Crystal	Space group	Theory	Heat of formation [eV atom⁻¹]
Gd4N2Se2S	C2/m, no. 12	DFT (r2SCAN)	-2.1